Simulation summary

DFT (PBEsol) predicts that V2MoRu intermetallic (P4/mmm) has a unit cell volume of 53.97 Å³ and a number of formula units Z of 1.
DFT-LDA gives Ag2ZnBr4 (I-4) a unit cell volume of 365.5 Å³ and a number of formula units Z of 2.
SevenNet-0 (machine-learned potential) gives Pt3Cu5 intermetallic (P2/m) a unit cell volume (8 atoms) of 108.0 Å³ and a volume per atom of 13.50 Å³.
r²SCAN+U+rVV10 gives sodium strontium manganese bromide (NaSrMnBr5) (C2/c) a unit cell volume of 1099 Å³ and a number of atoms in the cell of 32.
r²SCAN+rVV10 predicts that O5SiSnZn (P-1) has a unit cell volume of 358.7 Å³ and a number of atoms in the cell of 32.
DFT (r2SCAN) predicts that vanadium platinum nitride (V3PtN) (Pm-3m) has a unit cell volume of 61.20 Å³, a number of formula units Z of 1 and a volume per atom of 12.24 Å³.
DFT-LDA predicts that KVCl6 (R-3) has a unit cell volume (hexagonal axes) of 524.9 Å³ and a number of atoms in the cell of 24.
hybrid DFT (HSE06) gives TaPt intermetallic (Pmma) a unit cell volume (4 atoms) of 64.43 Å³.
DFT (r2SCAN) gives Pt2B (Pnnm) a unit cell volume of 78.54 Å³ and a number of atoms in the cell of 6.
r²SCAN+SOC gives LaIr intermetallic (P6_3/mmc) a unit cell volume of 100.6 Å³ and a number of formula units Z of 2.
DFT (r2SCAN) gives SrCd6ZnAg3 intermetallic (Amm2) a unit cell volume (Z = 2) of 484.8 Å³ and a volume per atom of 22.04 Å³.
DFT (r2SCAN) gives CrCoNi2 intermetallic (Pmmn) a unit cell volume of 87.92 Å³ and a number of atoms in the cell of 8.
DFT (r2SCAN) predicts that palladium mercury germanide (Pd2HgGe) (Cmcm) has a unit cell volume of 269.3 Å³, a number of atoms in the cell of 16 and a volume per atom of 16.83 Å³.
HSEsol predicts that Ba2O9ScSrTi2 (P-3m1) has a unit cell volume (Z = 1) of 189.7 Å³ and a volume per atom of 12.64 Å³.
DFT (PBEsol) gives lanthanum gallium germanide (LaGaGe) (P-6m2) a unit cell volume of 69.08 Å³ and a number of formula units Z of 1.
r²SCAN+U gives magnesium iron oxide (Mg5FeO6) (C2/m) a unit cell volume of 227.0 Å³ and a number of formula units Z of 2.
PET-OMAD-S+D3(BJ) (machine-learned potential) gives scandium gallium nitride (Sc2GaN3) (C2/c) a unit cell volume of 249.2 Å³, a number of formula units Z of 4 and a volume per atom of 10.38 Å³.
PW91 predicts that CHfNZr (Cm) has a unit cell volume (Z = 2) of 99.73 Å³.
DFT (r2SCAN) gives ScTiMn3Fe intermetallic (C2/m) a unit cell volume (24 atoms) of 353.8 Å³.
MACE-MPA-0 (machine-learned potential) predicts that MgIr4Zn2Ga (P4/mmm) has a unit cell volume of 113.7 Å³ and a number of formula units Z of 1.
r²SCAN+rVV10 gives copper molybdenum telluride (CuMo6Te6) (C2) a unit cell volume of 641.7 Å³ and a number of atoms in the cell of 26.
DFT (PBEsol) gives BaScAu intermetallic (P4/nmm) a unit cell volume (Z = 2) of 173.0 Å³.
DFT (r2SCAN) gives zinc-blende hafnium(IV) carbide a unit cell volume of 127.5 Å³ and a number of atoms in the cell of 8.
SevenNet-0 (machine-learned potential) gives CHf4N2 (Cmme) a unit cell volume (Z = 4) of 386.0 Å³.
DFT (PBEsol) predicts that Sc6TiAlN8 (Fm-3m) has a unit cell volume (Z = 4) of 675.5 Å³.
HISS predicts that TiAg2 intermetallic (P6/mmm) has a unit cell volume (3 atoms) of 51.30 Å³ and a volume per atom of 17.10 Å³.
DFT (r2SCAN) predicts that BrH2MgP (Pmmn) has a unit cell volume (10 atoms) of 216.3 Å³.
SOGGA gives FeRu7 intermetallic (Fm-3m) a unit cell volume (32 atoms) of 414.4 Å³ and a volume per atom of 12.95 Å³.
HSE12s gives lithium gold antimonide (Li4Au3Sb) (I4/mmm) a unit cell volume of 257.8 Å³, a number of atoms in the cell of 16 and a volume per atom of 16.11 Å³.
DFT (PBEsol) predicts that NiAs-type PtSn has a unit cell volume of 80.12 Å³ and a number of formula units Z of 2.
PET-MAD-S 1.6 (machine-learned potential) predicts that RuPdZn2 intermetallic (Pmm2) has a unit cell volume of 55.53 Å³ and a number of atoms in the cell of 4.
DFT-LDA gives AlAsBa2O6 (Fm-3m) a unit cell volume (40 atoms) of 463.8 Å³.